DFT results

Task: estimate the r2SCAN meta-GGA result for CuPtNiSc in Pmmm.
Answer: calculated energy band gap 0.00 eV

Q: What does HSE06 hybrid DFT give for MoPaGaO₆ in P4₂nm?
A: The calculated energy band gap is 1.69 eV.

Task: estimate the HSE06 hybrid DFT result for FeZnAs₂O₇ in P2₁/c.
Answer: calculated energy band gap 2.11 eV

Task: estimate the HSE06 hybrid DFT result for K2LiTiAs2 in Ibam.
Answer: calculated energy band gap 1.68 eV

Task: estimate the DD-r²SCANH result for Al₂NaS₃I in Cm.
Answer: calculated energy band gap 4.54 eV

Task: estimate the BEEF-vdW result for CuAl2-type NiTa₂ (+3% biaxial strain parallel to (001), zero out-of-plane strain).
Answer: calculated energy band gap 0.00 eV
Measurements on unstrained NiTa2 (C16, I4/mcm) find a band gap of 0 eV (a metal, no gap).

Q: What does HSE06 hybrid DFT give for Y₆CO₂N₂ in C2/m?
A: The calculated energy band gap is 0.00 eV.

Task: estimate the HSE06 hybrid DFT result for Nb₃SbP₆O₂₄ in R3.
Answer: calculated energy band gap 2.78 eV

Q: What does HSE06 hybrid DFT give for Zn₂TeSe in R3m?
A: The calculated energy band gap is 1.55 eV.
In the lab, ZnSe0.5Te0.5 (alloy, F-43m) shows a band gap of 2.12 eV.

Q: What does r²SCANh give for Al₂Zn₃S₅Se in R3?
A: The calculated energy band gap is 3.47 eV.

Q: What does HSE06 hybrid DFT give for Al₂TeO₆ in P4₂/mnm?
A: The calculated energy band gap is 4.23 eV.

Task: estimate the HSE06+D3 result for GaBNAs in P6̄m2 (at 1 GPa).
Answer: calculated energy band gap 0.39 eV

Q: What does HSE06 hybrid DFT give for AgCu2MnS4 in I-42m?
A: The calculated energy band gap is 0.00 eV.

Q: What does an optimally tuned hybrid give for HoLiSe₂ in R3̄m (remark: 4f levels left out)?
A: The calculated energy band gap is 2.88 eV.

Q: What does HSE06 hybrid DFT give for UTl₂LiSe₄ in P2/m?
A: The calculated energy band gap is 1.25 eV.

Task: estimate the DD-r²SCANH result for 2H-SiC in P63mc (+4.5% shear strain between [1-100] and [11-20]).
Answer: calculated energy band gap 3.32 eV
In the lab, unstrained SiC (2H, P63mc) shows a band gap of 3.2 eV.